[PET-OMAD-S (machine-learned potential)] orthorhombic InGaAlAs3 (Imm2): volume of the unit cell (Z = 2) = 294.4 Å³
[PET-OMat-S (machine-learned potential)] monoclinic ZrTiCu (Cm): volume of the unit cell (Z = 2) = 104.4 Å³, volume per atom = 17.39 Å³
[r²SCAN] rhombohedral Hf3Cu2AgS8 (R-3m): volume of the unit cell (hexagonal axes) = 844.3 Å³, number of atoms in the cell = 42
[r²SCAN] La2YMg (Pmmm): volume of the unit cell (Z = 1) = 133.2 Å³
[r2SCAN+rVV10] orthorhombic CaZrSe3 (Cmcm): volume of the unit cell = 487.6 Å³, number of atoms in the cell = 20, volume per atom = 24.38 Å³
[r²SCAN] monoclinic La3Ru2Ga3 (C2/m): volume of the unit cell (Z = 2) = 375.4 Å³
[r²SCAN] Al2MoO6 (P42/mnm): volume of the unit cell (Z = 2) = 172.6 Å³
[r2SCAN+rVV10] triclinic C14H14CoN2O4 (P-1): volume of the unit cell (Z = 2) = 659.4 Å³
[PBEsol] orthorhombic LaCrSe3 (Pnma): volume of the unit cell = 433.1 Å³, number of atoms in the cell = 20, volume per atom = 21.66 Å³
[PBE+U] 1T-VSe2 (P-3m1): volume of the unit cell = 73.05 Å³, number of formula units Z = 1
[PBEsol] Zr4MoN5 (R-3m): volume of the unit cell (hexagonal axes, Z = 3) = 341.6 Å³
[SevenNet-l3i5 (machine-learned potential)] monoclinic Co3RhPt2Al8 (Cm): volume of the unit cell = 393.4 Å³, number of atoms in the cell = 28
[r²SCAN] hexagonal Zr6FeSe2 (P-62m): volume of the unit cell (Z = 1) = 175.4 Å³
[r²SCAN] monoclinic Ba2Bi2OSe4 (C2/m): volume of the unit cell (72 atoms) = 2164 Å³
[SG4] cubic Zr6CuSn (Pm-3): volume of the unit cell = 164.5 Å³, number of formula units Z = 1
[PBEsol] InAl4Sb3As2 (R3m): volume of the unit cell (hexagonal axes, 30 atoms) = 829.8 Å³, volume per atom = 27.66 Å³
[PET-OMAD-S (machine-learned potential)] stishovite (SiO2) (P42/mnm): volume of the unit cell (6 atoms) = 47.17 Å³
[MACE-MPA-0 (machine-learned potential)] tetragonal RhPt2Ni5 (I4/mmm): volume of the unit cell (16 atoms) = 203.4 Å³, volume per atom = 12.71 Å³
[MACE-MPA-0 (machine-learned potential)] FePtNi14 (Amm2): volume of the unit cell = 362.4 Å³, number of formula units Z = 2
[r²SCAN] orthorhombic NaSiH3 (Pnma): volume of the unit cell = 244.8 Å³, number of formula units Z = 4
[r²SCAN] hexagonal CaBe3O4 (P-62c): volume of the unit cell = 156.0 Å³, number of atoms in the cell = 16
[r²SCAN] tetragonal Sr2Pd3AuSn4 (P-4m2): volume of the unit cell (10 atoms) = 236.6 Å³
[r2SCAN+rVV10] trigonal Bi3Te2Cl5 (P3): volume of the unit cell = 671.4 Å³, number of atoms in the cell = 20
[r²SCAN] orthorhombic Ca3Zn4Si4 (Immm): volume of the unit cell = 427.9 Å³, number of formula units Z = 2, volume per atom = 19.45 Å³